Q: What does r2SCAN+rVV10 give for the Cu$_3$Al(100)/ScAs(100) interface?
A: The interfacial work of separation is 1.62 J m-2, the minimum interfacial distance is 2.39 Å and the contact potential difference Φ(Cu$_3$Al) − Φ(ScAs) is 0.617 eV.